First-principles data

With r2SCAN+rVV10, we obtain for CsLaO₂ in R3̄m a magnetic moment of 0.00 μB per formula unit.